DFT results

Y2Pt4ZnAl3 (space group P-4m2) by DFT (r2SCAN) → energy above the convex hull 23 meV/atom, crystal binding energy relative to isolated atoms 5.45 eV/atom, total density of states (TDOS) at E_F 0.47 per eV per atom, γ_bare 11.0 mJ/(mol K²), mass density 10.12 g cm⁻³, formation energy E_f calculated with spin–orbit coupling (SOC) -1.113 eV/atom